Compound, Symmetry, Functional, Result
Ti6Nb5Au, Immm, r2SCAN meta-GGA, abs(m_spin) on Ti (SOC) 0.51 Bohr magnetons
Tl2HgNpBr8, P2/m, r2SCAN+U, abs(m_spin) on Np (SOC) 2.84 Bohr magnetons; net μ_spin (SOC) 2.88 μB per formula unit
WOF3, C2/m, r2SCAN+U+rVV10, abs(m_spin) on W (SOC) 0.40 Bohr magnetons
CsCeSnSe3, P21/m, r2SCAN+rVV10, abs(m_spin) on Ce (SOC) 0.99 Bohr magnetons; net μ_spin (SOC) 0.99 μB per formula unit